## SrCaNI (11-20) [R-3m, #166], 9.6-Å-thick slab
hybrid DFT (HSE06) results
surface ionization energy: 3.82 eV

## Zr2CoCu [Amm2, #38]
DFT (r2SCAN) results
states at the Fermi level per eV per atom of its element (Zr 4d): 0.73
states at the Fermi level per eV per atom of its element (Co 3d): 0.32
states at the Fermi level per eV per atom of its element (Cu 3d): 0.093

## Ag2Li2MoO4 [C2/m, #12]
DFT (r2SCAN) results
density of states within about 0.2 eV of the Fermi level: 0.116 states/eV per atom

## LuBi2O4Cl [P4/mmm, #123], lattice parameters set to SmBi2O4Cl values
HSEsol results
theoretical band gap: 2.24 eV

## TiTa2W6 [P-31m, #162]
EAM (force field) results
lowest optical phonon at the zone centre (negative if imaginary): 85.28 cm⁻¹

## NbTiFe [Imma, #74]
MACE-MPA-0 (machine-learned potential) results
remark: doubtful: it relaxed to a cell whose proportions differ from the given one's by over 8%
lowest optical phonon at the zone centre (negative if imaginary): 70.75 cm⁻¹

## CaGeSeO6 [P-6c2], (11-24) surface
DFT (r2SCAN) results
surface energy: 0.91 J/m2

## ScIn2N3 [Cmc21, #36]
DFT-PBEsol results
transverse speed of sound in a polycrystal: 2.904 km/s
elastic Debye temperature: 393.9 K

## Sr2Fe2O5 [Fmmm]
r²SCAN+U results
largest spin moment within a sphere: 3.87 μB
best other order less best altermagnet: -28 meV per magnetic atom
expt.: Sr2Fe2O5 (Pnma): ordered moment = 4.5 μB (for Fe, 77 K)

## half-Heusler TaFeSb [F-43m, #216]
DFT (r2SCAN) results
powder d: 67.2 pm/V
largest d with pump and harmonic polarised alike: 91.8 pm/V
refractive index: 4.406
Miller ratio: 0.011 pm/V

## V2RuPt2 [C2/m]
DFT (r2SCAN) results
volume: 14.2 Å³/atom

## La2RuAu [P4/mmm, #123]
DFT (r2SCAN) results
volume: 24.5 Å³/atom

## CoIrPt14 [Amm2, #38]
DFT (r2SCAN) results
resistivity times mean free path along worst axis: 12.7 ×10⁻¹⁶ Ω m²
spin polarisation of current: 1 %

## TlVF2 [R-3m]
r²SCAN+U+rVV10 results
unscreened plasma energy of free electrons: 5.51 eV
lowest plasmon: 4.79 eV
width of clear window above plasmon: 0.00 eV
plasmonic quality −ε1/ε2 at 633 nm: 1.5
sunlight absorbed by an opaque piece: 39 %

## monolayer MoO3 stacked on monolayer GaSe
r²SCAN+rVV10 with HSE06 band edges results
remark: unreliable, as it has next to no gap; this method failed a lab check: barrier for holes
hole barrier from the lower sheet into the upper: 2.371 eV

## C8H12Br4Se [P-1, #2]
r²SCAN+rVV10 results
volume: 12.2 Å³/atom

## BiSiTe3 [P-31m, #162], 600 K
r²SCAN+rVV10 results
cubic forces at classical thermal displacements percent of harmonic: 27
four phonon percent of heat carrying phonons scattering: 14
tunnelling percent of conductivity: 8

## Ba2AlTe4 [P21/m], neutral Ba vacancy (9-fold site), 28-atom cell, from the pure elements
optB88-vdW results
remark: doubtful: it includes the strain energy of another functional's geometry
formation energy: 5.59 eV

## hexagonal AlN(11-20)/cubic AlP(110)
r²SCAN+rVV10 with HSE06 band edges results
valence offset (film less substrate): -1.73 eV
conduction offset (film less substrate): 1.65 eV

## Bi2Sn5S8 [P-3m1, #164]
HSE06 with spin–orbit coupling results
undoped Seebeck coefficient (a, 300 K): 66 μV/K
undoped Seebeck coefficient (a, 600 K): 70 μV/K
undoped Seebeck coefficient (a, 900 K): 64 μV/K

## Sc2MoO6 (10-11) [P321, #150]
r²SCAN+rVV10 results
surface energy: 1.18 J/m2

## Na4AlCr3O8 [R-3m]
r²SCAN+U results
nearest neighbours (Al–O): 1.95 Å
nearest neighbours (Cr–O): 2.01 Å
nearest neighbours (Na–O): 2.33 Å

## Ba6CuIn2N [C2/m]
DFT (r2SCAN) results
density: 4.80 g/cm³

## MgMnTe2 [R3m, #160]
r²SCAN+rVV10 results
electrons per atom (filled shells, Mn 3d): 5.4
band centre from the valence band top (filled shells, Mn 3d): -2.83 eV
electrons per atom (filled shells, Te 5s): 1.8
band centre from the valence band top (filled shells, Te 5s): -10.41 eV
electrons per atom (filled shells, Te 5p): 5.2
band centre from the valence band top (filled shells, Te 5p): -1.94 eV